Simulation summary

CaLaIr4Ga4 [P4/mmm]
functional: r2SCAN
E_hull: 8 meV atom⁻¹
cohesive energy of the solid: 5.32 eV/atom
electronic DOS g(E_F): 0.53 per eV per atom
unenhanced Sommerfeld coefficient γ: 12.4 mJ/(mol K²)
density: 11.01 g/cc
ΔE_f with SOC: -0.716 eV/atom

La₁₂Si₆Bi [No. 204]
functional: r2SCAN
E_hull: 65 meV atom⁻¹
cohesive energy of the solid: 4.73 eV/atom
electronic DOS g(E_F): 0.85 per eV per atom
unenhanced Sommerfeld coefficient γ: 38.2 mJ/(mol K²)
density: 5.82 g/cc
ΔE_f with SOC: -0.651 eV/atom

Sc₄CoNi₂Cu [No. 166]
functional: r2SCAN
E_hull: 12 meV atom⁻¹
cohesive energy of the solid: 4.63 eV/atom
electronic DOS g(E_F): 0.51 per eV per atom
unenhanced Sommerfeld coefficient γ: 9.52 mJ/(mol K²)
density: 5.47 g/cc

ScMoCr4 [F-43m]
functional: r2SCAN
E_hull: 254 meV atom⁻¹
cohesive energy of the solid: 3.68 eV/atom
electronic DOS g(E_F): 0.58 per eV per atom
unenhanced Sommerfeld coefficient γ: 8.16 mJ/(mol K²)
density: 7.08 g/cc

NdBC [No. 19]
functional: r2SCAN
E_hull: 0.0 meV atom⁻¹
electronic DOS g(E_F): 0.22 per eV per atom
unenhanced Sommerfeld coefficient γ: 1.59 mJ/(mol K²)
density: 6.29 g/cc

CaLa₅N₆ [No. 12]
functional: r2SCAN
E_hull: 49 meV atom⁻¹
cohesive energy of the solid: 5.58 eV/atom
electronic DOS g(E_F): 0.23 per eV per atom
unenhanced Sommerfeld coefficient γ: 6.4 mJ/(mol K²)
density: 6.26 g/cc

Ba₇Ta₂Nb₄O₂₁ [No. 166]
functional: r2SCAN
E_hull: 5 meV atom⁻¹
cohesive energy of the solid: 6.62 eV/atom
electronic DOS g(E_F): 0.14 per eV per atom
unenhanced Sommerfeld coefficient γ: 10.9 mJ/(mol K²)
density: 6.98 g/cc
ΔE_f with SOC: -3.220 eV/atom

Sr₅Mg₄Ga [No. 123]
functional: r2SCAN
E_hull: 54 meV atom⁻¹
cohesive energy of the solid: 1.98 eV/atom
electronic DOS g(E_F): 0.80 per eV per atom
unenhanced Sommerfeld coefficient γ: 18.8 mJ/(mol K²)
density: 2.86 g/cc

Y₅AuTe₄ [No. 87]
functional: r2SCAN+rVV10
E_hull: 21 meV atom⁻¹
cohesive energy of the solid: 5.01 eV/atom
electronic DOS g(E_F): 0.28 per eV per atom
unenhanced Sommerfeld coefficient γ: 6.7 mJ/(mol K²)
density: 6.70 g/cc
ΔE_f with SOC: -1.464 eV/atom

Mg₃Pt₁₂Ga [No. 123]
functional: r2SCAN
E_hull: 5 meV atom⁻¹
cohesive energy of the solid: 5.34 eV/atom
electronic DOS g(E_F): 0.83 per eV per atom
unenhanced Sommerfeld coefficient γ: 31.2 mJ/(mol K²)
density: 17.08 g/cc
ΔE_f with SOC: -0.553 eV/atom

Fe₃Rh [No. 123]
functional: r2SCAN
E_hull: 0.0 meV atom⁻¹
cohesive energy of the solid: 5.02 eV/atom
electronic DOS g(E_F): 0.32 per eV per atom
unenhanced Sommerfeld coefficient γ: 3.04 mJ/(mol K²)
density: 8.93 g/cc

HfTaAl₆ [No. 123]
functional: r2SCAN
E_hull: 8 meV atom⁻¹
cohesive energy of the solid: 4.88 eV/atom
electronic DOS g(E_F): 0.20 per eV per atom
unenhanced Sommerfeld coefficient γ: 3.76 mJ/(mol K²)
density: 6.64 g/cc
ΔE_f with SOC: -0.395 eV/atom

Ti6CSe2 [C2/m]
functional: r2SCAN
E_hull: 13 meV atom⁻¹
cohesive energy of the solid: 5.40 eV/atom
electronic DOS g(E_F): 0.65 per eV per atom
unenhanced Sommerfeld coefficient γ: 13.77 mJ/(mol K²)
density: 5.69 g/cc

LaPdIn [Pnma]
functional: r2SCAN
E_hull: 12 meV atom⁻¹
cohesive energy of the solid: 4.35 eV/atom
electronic DOS g(E_F): 0.50 per eV per atom
unenhanced Sommerfeld coefficient γ: 3.51 mJ/(mol K²)
density: 8.26 g/cc

Ti₂PdN [No. 194]
functional: r2SCAN
E_hull: 53 meV atom⁻¹
cohesive energy of the solid: 5.81 eV/atom
electronic DOS g(E_F): 0.78 per eV per atom
unenhanced Sommerfeld coefficient γ: 7.36 mJ/(mol K²)
density: 7.09 g/cc

Fe₆Co [No. 148]
functional: r2SCAN
E_hull: 19 meV atom⁻¹
cohesive energy of the solid: 4.73 eV/atom
electronic DOS g(E_F): 0.64 per eV per atom
unenhanced Sommerfeld coefficient γ: 10.50 mJ/(mol K²)
density: 8.08 g/cc

Ca3YB24 [Cmmm]
functional: r2SCAN
E_hull: 0.0 meV atom⁻¹
cohesive energy of the solid: 6.16 eV/atom
electronic DOS g(E_F): 0.05 per eV per atom
unenhanced Sommerfeld coefficient γ: 3.4 mJ/(mol K²)
density: 2.78 g/cc

Mg4InGa [C2/m]
functional: r2SCAN
E_hull: 58 meV atom⁻¹
cohesive energy of the solid: 2.10 eV/atom
electronic DOS g(E_F): 0.30 per eV per atom
unenhanced Sommerfeld coefficient γ: 4.26 mJ/(mol K²)
density: 3.68 g/cc

Sr2NiPt3Ge4 [P-4m2]
functional: r2SCAN
E_hull: 22 meV atom⁻¹
cohesive energy of the solid: 4.84 eV/atom
electronic DOS g(E_F): 0.47 per eV per atom
unenhanced Sommerfeld coefficient γ: 11.1 mJ/(mol K²)
density: 9.59 g/cc
ΔE_f with SOC: -0.745 eV/atom

NiPdZn₅ [No. 123]
functional: r2SCAN
E_hull: 96 meV atom⁻¹
cohesive energy of the solid: 2.52 eV/atom
electronic DOS g(E_F): 0.33 per eV per atom
unenhanced Sommerfeld coefficient γ: 5.53 mJ/(mol K²)
density: 8.21 g/cc

HoCu₃Mn₄O₁₂ [No. 204]
functional: r2SCAN+U
E_hull: 12 meV atom⁻¹
electronic DOS g(E_F): 0.17 per eV per atom
unenhanced Sommerfeld coefficient γ: 8.0 mJ/(mol K²)
density: 6.69 g/cc
total mag. moment w/o 4f contribution: 10.00 μB per formula unit

Th8HfS17 [C2/m]
functional: r2SCAN
E_hull: 23 meV atom⁻¹
cohesive energy of the solid: 6.25 eV/atom
electronic DOS g(E_F): 0.26 per eV per atom
unenhanced Sommerfeld coefficient γ: 15.9 mJ/(mol K²)
density: 6.79 g/cc
ΔE_f with SOC: -2.239 eV/atom

Ce2UOs3 [R-3m]
functional: r2SCAN
E_hull: 0.0 meV atom⁻¹
cohesive energy of the solid: 6.61 eV/atom
electronic DOS g(E_F): 1.03 per eV per atom
unenhanced Sommerfeld coefficient γ: 14.64 mJ/(mol K²)
density: 15.29 g/cc
ΔE_f with SOC: -0.329 eV/atom

ZrPd₉Cu₂ [No. 123]
functional: r2SCAN
E_hull: 39 meV atom⁻¹
cohesive energy of the solid: 4.52 eV/atom
electronic DOS g(E_F): 0.82 per eV per atom
unenhanced Sommerfeld coefficient γ: 23.2 mJ/(mol K²)
density: 10.98 g/cc

Sc6BiP2Se3 [C2/m]
functional: r2SCAN
E_hull: 55 meV atom⁻¹
cohesive energy of the solid: 5.04 eV/atom
electronic DOS g(E_F): 0.37 per eV per atom
unenhanced Sommerfeld coefficient γ: 10.6 mJ/(mol K²)
density: 5.12 g/cc
ΔE_f with SOC: -1.631 eV/atom

Th₂Pd₂In [No. 127]
functional: r2SCAN
E_hull: 0.0 meV atom⁻¹
cohesive energy of the solid: 5.34 eV/atom
electronic DOS g(E_F): 0.70 per eV per atom
unenhanced Sommerfeld coefficient γ: 8.25 mJ/(mol K²)
density: 10.94 g/cc
ΔE_f with SOC: -0.858 eV/atom

Mg₃MnN₄ [No. 31]
functional: r2SCAN
E_hull: 137 meV atom⁻¹
cohesive energy of the solid: 4.12 eV/atom
electronic DOS g(E_F): 0.35 per eV per atom
unenhanced Sommerfeld coefficient γ: 6.64 mJ/(mol K²)
density: 3.19 g/cc

RhCuZnIn [No. 216]
functional: r2SCAN
E_hull: 110 meV atom⁻¹
cohesive energy of the solid: 3.54 eV/atom
electronic DOS g(E_F): 0.39 per eV per atom
unenhanced Sommerfeld coefficient γ: 3.68 mJ/(mol K²)
density: 9.74 g/cc

Hf₂TaNbC₄ [No. 10]
functional: r2SCAN
E_hull: 0.0 meV atom⁻¹
cohesive energy of the solid: 8.10 eV/atom
electronic DOS g(E_F): 0.30 per eV per atom
unenhanced Sommerfeld coefficient γ: 5.68 mJ/(mol K²)
density: 11.97 g/cc
ΔE_f with SOC: -0.904 eV/atom

PuReB2 [Pnma]
functional: r2SCAN
E_hull: 31 meV atom⁻¹
cohesive energy of the solid: 6.23 eV/atom
electronic DOS g(E_F): 0.75 per eV per atom
unenhanced Sommerfeld coefficient γ: 7.08 mJ/(mol K²)
density: 14.76 g/cc
ΔE_f with SOC: -0.471 eV/atom

Hf₂ZrSe [No. 63]
functional: r2SCAN
E_hull: 80 meV atom⁻¹
cohesive energy of the solid: 5.93 eV/atom
electronic DOS g(E_F): 0.48 per eV per atom
unenhanced Sommerfeld coefficient γ: 4.52 mJ/(mol K²)
density: 10.81 g/cc
ΔE_f with SOC: -0.696 eV/atom

La2Cu3SnGe4 [P-4m2]
functional: r2SCAN
E_hull: 116 meV atom⁻¹
cohesive energy of the solid: 4.29 eV/atom
electronic DOS g(E_F): 0.24 per eV per atom
unenhanced Sommerfeld coefficient γ: 5.7 mJ/(mol K²)
density: 7.40 g/cc
ΔE_f with SOC: -0.456 eV/atom